| crystal | space group | method | remark | result |
|---|---|---|---|---|
| Rh2Si | Pnma | vdW-DF-cx | - | cell volume 156.7 Å³; number of formula units Z 4 |
| Ti4C2AsSe | P-6m2 | DFT-PBEsol | - | cell volume V (Z = 1) 103.8 Å³ |
| LaPtI | P-3m1 | rVV10 | - | unit cell volume (Z = 2) 199.4 Å³; volume per atom 33.24 Å³ |
| Nb3Au | P4/mmm | MS-PBEl | - | volume of the unit cell 70.42 Å³; number of formula units Z 1 |
| Ti3W2V | P4/mmm | DFT (r2SCAN) | not the ground state; doubtful | conventional cell volume 93.78 Å³; number of formula units Z 1 |
| Sr2AuO3 | Immm | DFT (r2SCAN) | - | unit-cell volume (Z = 2) 192.0 Å³; volume per atom 16.00 Å³ |
| MgIn2Se4 | Fd-3m | DFT-PBEsol | - | unit-cell volume (Z = 8) 1440 Å³ |
| RuIrSi4 | P4/mmm | PET-OMat-S (machine-learned potential) | - | conventional cell volume 93.32 Å³; number of formula units Z 1 |
| Cu2MgO4 | I41/amd | r²SCAN+U | - | unit cell volume 313.0 Å³; number of formula units Z 4 |
| CsLiGeF6 | Imma | DFT (r2SCAN) | - | volume of the unit cell 532.1 Å³; number of formula units Z 4 |
| ZnF2 | Cmce | r²SCAN+rVV10 | - | conventional cell volume 142.8 Å³; number of atoms in the cell 12 |
| LaCd3Bi3 | R-3 | DFT (r2SCAN) | - | unit cell volume (hexagonal axes) 1359 Å³; number of atoms in the cell 42 |